Computed values

Formula & Symmetry & Method & Remark & Result \\
\hline
wurtzite GaN & P6$_{3}$mc & r2SCAN & - & cell volume 45.72 Å³; number of atoms in the cell 4; volume per atom 11.43 Å³ \\
rock salt NNp & - & HSE06 & doubtful & cell volume 120.3 Å³; number of atoms in the cell 8 \\
B$_{2}$GeNb$_{4}$Sn & P$\bar{6}$m2 & r2SCAN & - & cell volume 125.4 Å³; number of formula units Z 1 \\
S$_{3}$TlU & R$\bar{3}$ & r2SCAN+rVV10 & - & cell volume (hexagonal axes) 877.2 Å³; number of atoms in the cell 30 \\
CaS$_{6}$SnZr$_{2}$ & P4/mmm & SevenNet-l3i5 (machine-learned potential) & - & cell volume (10 atoms) 247.3 Å³ \\
BaCuFeF7 & C2 & r2SCAN+U & - & cell volume (40 atoms) 525.2 Å³; volume per atom 13.13 Å³ \\
Mg$_{4}$Na$_{4}$Pb$_{3}$ & I4/mmm & r2SCAN & - & cell volume (22 atoms) 566.7 Å³ \\
K2YSbTe4 & P2/m & PET-OMat-S (machine-learned potential) & - & cell volume 291.7 Å³; number of formula units Z 1 \\